SrGa2O4 in P21, N on O's site, site 2a at 0.43 0.17 0.26; HSE06; (+1/0) CTL above the VBM: 0.95 eV; (+1/0) CTL below the CBM: 3.85 eV; (0/-1) CTL above the VBM: 2.73 eV; (0/-1) CTL below the CBM: 2.08 eV
lanthanum cobalt tin oxide (La2CoSnO6) in No. 12; r²SCAN+U; C11: 225 GPa; C12: 102 GPa; C13: 120 GPa; C22: 247 GPa; C23: 106 GPa; C33: 264 GPa
CsLiZnSe2 in I-4m2; rSCAN; mh* (harmonic average over directions): 0.626 m_e
magnesium silver tin selenide (MgAg2SnSe4) in No. 111, [001] axis strained by +3%, remaining dimensions unchanged; r2SCAN; E_strain: 4.676 meV/atom; tension-positive uniaxial stress: 1.794 GPa
NaHF2 in No. 166; r2SCAN; Vzz at the Na nucleus: 0.48 ×10²¹ V/m²; quadrupole asymmetry parameter for sodium: 0.00; Na quadrupolar coupling constant CQ (absolute value): 1.21 MHz; highest nuclear quadrupole resonance frequency of sodium: 0.605 MHz; Vzz at the H nucleus: 0.85 ×10²¹ V/m²; quadrupole asymmetry parameter for hydrogen: 0.00
CaZrSeO6 in No. 149, +1.6% equibiaxial strain in (11-20); r2SCAN (remark: doubtful); mh* (harmonic average over directions): 5.588 m_e
HfPt4S2Se8 in Cm, sheet, 2 layers; r2SCAN (remark: doubtful); E_vac − E_VBM: 5.4 eV
NaAs4O6Br in No. 62; r²SCAN+rVV10; effective hole mass for density of states calculations: 2.7 m_e; hole effective density of states (Nv) at 300 K: 1.1e+20 cm⁻³; energy offset between the first and second valence bands: 0.00 eV
intermetallic CaLa4Au5 in No. 123; r2SCAN; calcium 3d density of states at the Fermi energy per eV per calcium atom: 0.41; lanthanum 5d density of states at the Fermi energy per eV per lanthanum atom: 0.97; lanthanum 4f density of states at the Fermi energy per eV per lanthanum atom: 0.14; gold 5d density of states at the Fermi energy per eV per gold atom: 0.090
lead ytterbium fluoride (PbYbF7) in No. 4; HSE06; theoretical bandgap: 5.0 eV
CuAuO2 in R-3m; r2SCAN; shear modulus μ: 51.9 GPa; E: 141 GPa; Poisson's ratio σ: 0.36; density ρ: 10.4 g/cm3; bulk modulus: 160 GPa; universal anisotropy index A^U: 1.7
CdF2(110)/CuBSe2(101) interface; r²SCAN+rVV10; work of separation per unit area: 0.64 J m⁻²; shortest film–substrate distance: 2.02 Å; interface dipole: -0.54 eV
Ga3Al4SbAs6 in No. 146; HSE06; theoretical smallest direct band-gap energy Eg,dir: 2.03 eV; theoretical band gap with SOC: 1.86 eV; density ρ: 4.44 g/cm3; energy relative to competing phases: 19 meV/atom
V3Si/InGaAs2(110) stack; r2SCAN; specific interfacial energy: 0.878 J m⁻²
gamma-Sr3WO6, holes; HSE06 (remark: The holes are so heavy that they may hop rather than move in bands, which the calculation assumes); absolute Seebeck coefficient S(T = 600 K) at doping level N = 1e+18 cm⁻³: 787 μV K⁻¹; absolute Seebeck coefficient S(T = 600 K) at doping level N = 1e+19 cm⁻³: 588 μV K⁻¹; absolute Seebeck coefficient S(T = 600 K) at doping level N = 1e+20 cm⁻³: 390 μV K⁻¹; absolute Seebeck coefficient S(T = 600 K) at doping level N = 1e+21 cm⁻³: 193 μV K⁻¹
Al3B2P5 in No. 44; PET-OMat-S (machine-learned potential); ΔEf: -0.4 eV atom⁻¹